Calculated properties

A (001) slab of AlCaSiZn₂ [Imm2] was studied in r2SCAN, where its non-dissociative CH₄ adsorption energy with the r2SCAN functional equals -0.11 eV.